r²SCAN predicts that Ba2PdGa3 [Pmm2, no. 25] has a cell volume per atom of 28 Å³ per atom.
r²SCAN predicts that Li6IrO6 [R-3] has a separation of the two highest valence bands in the VBM spin channel of 0.00 eV.
r²SCAN+U gives CoV2O6 (cobalt metavanadate) [C2/c, no. 15] an occupation n_3d per Co atom of 7.1, a mean energy of the filled cobalt 3d states measured from the valence band edge of -2.43 eV, an occupation n_3d per V atom of 2.9, a mean energy of the filled vanadium 3d states measured from the valence band edge of -3.92 eV, an occupation n_2p per O atom of 4.8 and a mean energy of the filled oxygen 2p states measured from the valence band edge of -3.02 eV.
r²SCAN gives La2Ag3In4Al [P-4m2, no. 115] a ħω_p (intraband, unscreened) of 4.36 eV, a lowest principal unscreened plasma frequency of 3.33 eV, a lowest plasmon frequency of 11.38 eV, a plasmonic figure of merit −ε′/ε″ at 633 nm of 0.16, a solar absorptance αs (opaque) of 42 % and a luminous transmittance T_lum for a 10 nm thin film of 27 %.